First-principles data

formula, functional, energy of Mn²⁺'s emission from r2SCAN+U [eV]
8H-zinc monosulfide, "r2SCAN+U, scaled to measurement", 2.17